Computed values

r²SCAN gives Y2CuB4O10 (P21/c) (at 300 K) a wavenumber below which modes carry 50% of the heat in a polycrystal with 100 nm grains of 104 cm^-1 and a wavenumber below which modes carry 90% of the heat in a polycrystal with 100 nm grains of 419 cm^-1.
r²SCAN gives Ca<sub>4</sub>GeP<sub>4</sub> (P4<sub>2</sub>/nmc, #137) (T/K = 300) a wavenumber below which modes carry 50% of the heat in a polycrystal with 100 nm grains of 68 cm^-1 and a wavenumber below which modes carry 90% of the heat in a polycrystal with 100 nm grains of 172 cm^-1.
r²SCAN gives TiCa<sub>4</sub>N<sub>4</sub> (P-1, #2) (T/K = 600) a wavenumber below which modes carry 50% of the heat in a polycrystal with 100 nm grains of 85 cm^-1 and a wavenumber below which modes carry 90% of the heat in a polycrystal with 100 nm grains of 283 cm^-1.
r²SCAN gives BaAl2TeO6 (C2/c) (at 600 K) a wavenumber below which modes carry 50% of the heat in a polycrystal with 100 nm grains of 63 cm^-1 and a wavenumber below which modes carry 90% of the heat in a polycrystal with 100 nm grains of 345 cm^-1.
r²SCAN predicts that NbRuSr<sub>2</sub>O<sub>6</sub> (I4/m, #87) (T/K = 300) has a wavenumber below which modes carry 50% of the heat in a polycrystal with 100 nm grains of 132 cm^-1 and a wavenumber below which modes carry 90% of the heat in a polycrystal with 100 nm grains of 315 cm^-1.